Simulation summary

DFT-r2SCAN gives Ga₂Ag₃Ba in C2/m, No. 12 an average Bader volume of Ba of 28.5 Å³, an average Bader volume of Ag of 21.6 Å³ and an average Bader volume of Ga of 21.5 Å³.

DFT-r2SCAN predicts that AuPdSr₂ in P2₁/m, No. 11 has an average Bader volume of Sr of 21.0 Å³, an average Bader volume of Pd of 35.0 Å³ and an average Bader volume of Au of 36.6 Å³.

DFT-r2SCAN predicts that Al₄Pd₁₃Y₆ in Im-3m, No. 229 has an average Bader volume of Y of 15.2 Å³, an average Bader volume of Pd of 22.7 Å³ and an average Bader volume of Al of 10.0 Å³.

DFT-r2SCAN gives Ta₃SiN₄ in Pm-3m, No. 221 an average Bader volume of Ta of 10.9 Å³, an average Bader volume of Si of 8.8 Å³ and an average Bader volume of N of 10.8 Å³.

r2SCAN+rVV10 predicts that Tl₂KCl₃ in Immm, No. 71 has an average Bader volume of K of 21.2 Å³, an average Bader volume of Tl of 32.3 Å³ and an average Bader volume of Cl of 34.5 Å³.

DFT-r2SCAN predicts that YRuPd2Ga4 in R-3m has an average Bader volume of Y of 16.8 Å³, an average Bader volume of Ru of 16.6 Å³, an average Bader volume of Pd of 19.5 Å³ and an average Bader volume of Ga of 15.4 Å³.

DFT-r2SCAN gives Au₃Ca₃Ge in C2/m, No. 12 an average Bader volume of Ca of 14.6 Å³, an average Bader volume of Au of 33.5 Å³ and an average Bader volume of Ge of 22.9 Å³.

DFT-r2SCAN predicts that LaBa₂TeO₆ in C2/m, No. 12 has an average Bader volume of Ba of 24.2 Å³, an average Bader volume of La of 17.8 Å³, an average Bader volume of Te of 11.3 Å³ and an average Bader volume of O of 15.0 Å³.

r2SCAN+rVV10 predicts that SnCsSe₃ in P-1, No. 2 has an average Bader volume of Cs of 39.3 Å³, an average Bader volume of Sn of 19.1 Å³ and an average Bader volume of Se of 36.8 Å³.

DFT-r2SCAN predicts that K3Ag2MgF9 in P4/mmm has an average Bader volume of K of 19.6 Å³, an average Bader volume of Ag of 13.8 Å³, an average Bader volume of Mg of 4.7 Å³ and an average Bader volume of F of 15.0 Å³.

r2SCAN+rVV10 predicts that C₉H₁₀N₄O₄ in P-1, No. 2 has an average Bader volume of C of 9.4 Å³, an average Bader volume of H of 5.7 Å³, an average Bader volume of O of 15.9 Å³ and an average Bader volume of N of 10.0 Å³.

DFT-r2SCAN gives L21 SnFeRu₂ an average Bader volume of Ru of 16.9 Å³, an average Bader volume of Fe of 10.7 Å³ and an average Bader volume of Sn of 14.7 Å³.

DFT-r2SCAN gives In₃YLa₅ in P6₃/mcm, No. 193 an average Bader volume of La of 28.5 Å³, an average Bader volume of Y of 22.2 Å³ and an average Bader volume of In of 41.9 Å³.

DFT-r2SCAN predicts that TiPd2Au3 in P21/m has an average Bader volume of Ti of 9.7 Å³, an average Bader volume of Pd of 16.3 Å³ and an average Bader volume of Au of 18.2 Å³.

DFT-r2SCAN predicts that HfCr₂Tl₃S₆ in C2/m, No. 12 has an average Bader volume of Tl of 28.7 Å³, an average Bader volume of Cr of 9.8 Å³, an average Bader volume of Hf of 12.1 Å³ and an average Bader volume of S of 24.4 Å³.

r2SCAN+U gives NiCaH₃BP₂O₁₀ in C2/c, No. 15 an average Bader volume of Ca of 12.1 Å³, an average Bader volume of Ni of 8.7 Å³, an average Bader volume of H of 1.7 Å³, an average Bader volume of B of 1.1 Å³, an average Bader volume of P of 2.8 Å³ and an average Bader volume of O of 14.3 Å³.

DFT-r2SCAN predicts that LaZrPt in P4/nmm has an average Bader volume of La of 26.6 Å³, an average Bader volume of Zr of 15.6 Å³ and an average Bader volume of Pt of 35.6 Å³.

DFT-r2SCAN gives AlLaBaO₄ in P2₁2₁2₁, No. 19 an average Bader volume of Ba of 22.9 Å³, an average Bader volume of La of 17.9 Å³, an average Bader volume of Al of 3.5 Å³ and an average Bader volume of O of 15.1 Å³.

DFT-r2SCAN predicts that NbFeSi in P21/m has an average Bader volume of Nb of 13.9 Å³, an average Bader volume of Fe of 12.2 Å³ and an average Bader volume of Si of 15.4 Å³.

DFT-r2SCAN predicts that Ag2CuIn in I-4m2 has an average Bader volume of Ag of 17.8 Å³, an average Bader volume of Cu of 14.2 Å³ and an average Bader volume of In of 17.8 Å³.

DFT-r2SCAN predicts that Hf₆O in P-31m, No. 162 has an average Bader volume of Hf of 21.0 Å³ and an average Bader volume of O of 10.1 Å³.

r2SCAN+U gives Al₃NiAc₄O₁₂ in I4/mmm, No. 139 an average Bader volume of Ni of 7.2 Å³, an average Bader volume of Al of 3.2 Å³, an average Bader volume of Ac of 18.9 Å³ and an average Bader volume of O of 11.7 Å³.

DFT-r2SCAN gives Zn₃Ni₆Co in P2₁/m, No. 11 an average Bader volume of Co of 10.8 Å³, an average Bader volume of Ni of 11.4 Å³ and an average Bader volume of Zn of 10.9 Å³.

r2SCAN+rVV10 predicts that Sn(CH₃)₂(SCN)₂ in Pmmn, No. 59 has an average Bader volume of Sn of 15.3 Å³, an average Bader volume of C of 11.9 Å³, an average Bader volume of N of 19.6 Å³, an average Bader volume of H of 6.5 Å³ and an average Bader volume of S of 30.2 Å³.